First-principles data

| compound | symmetry | method | result |
|---|---|---|---|
| Sc₅In₃ intermetallic | No. 65 | DFT-r2SCAN | unit cell volume (16 atoms) 367.7 Å³; volume per atom 22.98 Å³ |
| Ti₄CN₃ | No. 123 | PW91 | unit cell volume 78.13 Å³; number of formula units Z 1; volume per atom 9.766 Å³ |
| Zr₃B₄S | No. 187 | DFT-PBE | unit cell volume 96.24 Å³; number of formula units Z 1; volume per atom 12.03 Å³ |
| cesium calcium tin sulfide Cs₂CaSn₂S₄ | No. 12 | r2SCAN+rVV10 | unit cell volume (18 atoms) 551.2 Å³ |
| ordered In₀.₅Ga₀.₅Se | No. 164 | PBE+D3(BJ) | unit cell volume 214.8 Å³; number of atoms in the cell 8; volume per atom 26.85 Å³ |
| Sb2S2Se | Immm | DFT-r2SCAN | unit cell volume (10 atoms) 271.1 Å³ |
| La₂AsTe | No. 166 | DFT-PBEsol | unit cell volume (hexagonal axes) 366.4 Å³; number of formula units Z 3 |
| SnLiNO | No. 29 | DFT-PBEsol | unit cell volume 207.1 Å³; number of atoms in the cell 16; volume per atom 12.95 Å³ |
| indium aluminum antimonide In₂AlSb₃ | No. 44 | PET-OMat-S (machine-learned potential) | unit cell volume (Z = 2) 411.0 Å³ |
| francium potassium selenide FrK₃Se₂ | No. 26 | r2SCAN+rVV10 | unit cell volume 434.5 Å³; number of atoms in the cell 12 |
| barium europium iron oxide BaEuFe₂O₅ | No. 123 | DFT-r2SCAN | unit cell volume 117.4 Å³; number of formula units Z 1 |
| antiperovskite SnSr₃O | - | WC | unit cell volume 131.9 Å³; number of atoms in the cell 5 |